Q: What does GGA-PBEsol give for NaTl-type LiCd?
A: The volume of the conventional unit cell (Z = 8) is 287.2 Å³ and the volume per atom is 17.95 Å³.

Q: What does AM05 give for 2H-aluminum phosphide?
A: The unit cell volume is 83.06 Å³ and the number of atoms in the cell is 4.

Q: What does r2SCAN+rVV10 give for tetragonal LiGa2AsSe2 [I-4m2]?
A: The cell volume V is 272.6 Å³ and the number of atoms in the cell is 12.

Q: What does r²SCAN give for Pd12InSn2 [I4/m]?
A: The unit cell volume is 474.6 Å³ and the number of formula units Z is 2.

Q: What does SevenNet-0+D3(BJ) (machine-learned potential) give for R-manganese dioxide (remark: not the ground state; doubtful: it relaxed to a cell whose proportions differ from the given one's by over 8%)?
A: The unit cell volume is 122.9 Å³, the number of atoms in the cell is 12 and the volume per atom is 10.24 Å³.

Q: What does r²SCAN give for La6Ag5Ga [Immm]?
A: The conventional cell volume is 664.1 Å³, the number of formula units Z is 2 and the volume per atom is 27.67 Å³.

Task: estimate the r2SCAN+D3(BJ) result for triclinic ZnSbSe2S [P-1].
Answer: volume of the conventional unit cell 242.4 Å³ and number of formula units Z 2

Q: What does rVV10 give for rhombohedral LiYTe2 [R3m]?
A: The volume of the unit cell (hexagonal axes) is 442.4 Å³ and the number of formula units Z is 3.

Task: estimate the r²SCAN result for Rh2CuGa [Fm-3m].
Answer: conventional cell volume (Z = 4) 209.1 Å³

Task: estimate the r2SCAN+rVV10 result for monoclinic Ag2HgSiTeS3 [Cm].
Answer: conventional cell volume 379.8 Å³, number of formula units Z 2 and volume per atom 23.74 Å³

Q: What does r²SCAN give for ScIn2AlN4 [Cmmm]?
A: The unit cell volume is 181.8 Å³ and the number of formula units Z is 2.

Task: estimate the MACE-MPA-0 (machine-learned potential) result for orthorhombic AgB4Ge [Pmmm].
Answer: cell volume 64.08 Å³, number of atoms in the cell 6 and volume per atom 10.68 Å³

Task: estimate the rVV10 result for hexagonal SnSe2 (tin diselenide) [P6_3/mmc].
Answer: cell volume (6 atoms) 158.9 Å³

Q: What does PET-OMAD-S (machine-learned potential) give for tetragonal ZnNiPCl [I-4m2]?
A: The cell volume V (16 atoms) is 258.1 Å³.

Q: What does GFN1-xTB (tight binding) give for delta-titanium nitride?
A: The unit cell volume (Z = 4) is 73.32 Å³ and the volume per atom is 9.165 Å³.

Q: What does PET-OMat-S (machine-learned potential) give for monoclinic Sc3InAlN5 [C2/c]?
A: The volume of the conventional unit cell is 449.1 Å³ and the number of atoms in the cell is 40.